Calculated properties

tetragonal AgMn$_2$GaTe$_4$ (I$\bar{4}$2m, No. 121), on the lattice of AgZn2GaTe4 / optB88-vdW / net spin moment 1.23 Bohr magnetons per atom
tetragonal GdLuCu$_2$O$_2$S$_2$ (P4mm, No. 99) / r²SCAN / net spin moment 0.00 Bohr magnetons per atom
FeTa4Te4 (Pbam) / r2SCAN+rVV10 / net spin moment 0.00 Bohr magnetons per atom
Mn2Pd2PtAu2 (C2/m) / r²SCAN / net spin moment 0.00 Bohr magnetons per atom
cubic ScTiRuFe (F$\bar{4}$3m, No. 216) / r²SCAN (remark: doubtful) / net spin moment 0.16 Bohr magnetons per atom
trigonal RbCuGaF$_6$ (P312, No. 149) / PBEsol / net spin moment 0.11 Bohr magnetons per atom
Mg10Sb2Te7 (Imm2) / r2SCAN+rVV10 / net spin moment 0.00 Bohr magnetons per atom
RbAgPuTe2S (P21/m) / r2SCAN+rVV10 / net spin moment 0.00 Bohr magnetons per atom
Mn2Co5GeB2 (P4/mbm) / r²SCAN / net spin moment 1.01 Bohr magnetons per atom
Li2In3Ge3 (Imm2) / PBEsol / net spin moment 0.00 Bohr magnetons per atom
orthorhombic Cr$_2$Fe (Fmmm, No. 69) / r²SCAN / net spin moment 0.71 Bohr magnetons per atom
monoclinic C$_6$H$_{12}$CuN$_2$O$_4$ (P2$_1$/c, No. 14) / r2SCAN+rVV10 / net spin moment 0.00 Bohr magnetons per atom
Ba2Ir3O10 (C2/m) / r²SCAN / net spin moment 0.00 Bohr magnetons per atom
cubic manganese aluminum (MnAl) (Pm$\bar{3}$m, No. 221) / r²SCAN / net spin moment 1.60 Bohr magnetons per atom
Co$_2$PtNi$_2$, (001) surface slab, about 8 Å thick ({110} on the underlying tetragonal axes), with Fe for the outermost Co / PBEsol / net spin moment 1.34 Bohr magnetons per atom
monoclinic Li$_2$IrO$_4$ (C2/m, No. 12) / r²SCAN / net spin moment 0.00 Bohr magnetons per atom
Rh2Ge (Fm-3m) / r²SCAN / net spin moment 0.00 Bohr magnetons per atom
Rb2VCl3F (Immm), +2.4% uniaxial strain along [001], other dimensions held / r²SCAN (remark: not the ground state) / net spin moment 0.43 Bohr magnetons per atom
tetragonal FeAuBr$_4$ (P$\bar{4}$2c, No. 112) / r2SCAN+U+rVV10 / net spin moment 0.00 Bohr magnetons per atom
Sr2CuO2Cl (R-3m) / r²SCAN / net spin moment 0.00 Bohr magnetons per atom
K3VF6 (C2/m) / r2SCAN+U / net spin moment 0.20 Bohr magnetons per atom
cubic Hf$_3$ZrC$_4$ (Pm$\bar{3}$m, No. 221) / PBEsol / net spin moment 0.00 Bohr magnetons per atom
EuAcS2 (P4/mmm) / r2SCAN+rVV10 / net spin moment 0.00 Bohr magnetons per atom
orthorhombic La$_{15}$TcO$_{16}$Se$_4$S$_8$ (Pmm2, No. 25) / r²SCAN / net spin moment 0.00 Bohr magnetons per atom